Simulation summary

I-42d CuGaTe2(110) on F-43m InP(110) by HSE06 → valence band step from InP to CuGaTe2 0.73 eV